Simulation summary

LDA run on ordered Rb₀.₂₅Li₀.₇₅I [Pm3̄m] (remark: doubtful: it includes the strain energy of another functional's geometry) finished: energy relative to the composition-weighted average of RbI and LiI in their Fm3̄m forms = 163.0 meV per atom